Calculated properties

| compound | theory | remark | effective metal work function [eV] |
|---|---|---|---|
| a-HfO2 with a crystalline W3ZrN4 overlayer, with 2 interfacial O atoms per nm² | r²SCAN | a learned potential made the glass; this method failed its lab check | 5.066 |
| crystalline Zr3Tc on amorphous Al2O3 | r²SCAN | a learned potential made the glass; this method failed its lab check | 3.931 |